Calculated properties

crystal  symmetry  method  R(589 nm) [%]  n at 589 nm  589 nm extinction coefficient  n at 193 nm  193 nm extinction coefficient
SrIrNiBiSb  P4/nmm, No. 129  r2SCAN  44.24  2.231  2.359  1.846  2.015